With r²SCAN, we obtain for SrC8 (space group Fddd) an atomic volume of 11.4 Å³/atom.
With r²SCAN+rVV10, we obtain for Ce1 K3 Np2 Te6 (space group C2/m) an atomic volume of 37.1 Å³/atom.
Calculations on I1 Se1 Y1 (space group Pmmn) (ε_biax = -3% in the (001) plane) with LDA yield an atomic volume of 32.3 Å³/atom.
With HSE06, we obtain for B2 In1 O6 Y1 (space group R-3) an atomic volume of 11.2 Å³/atom.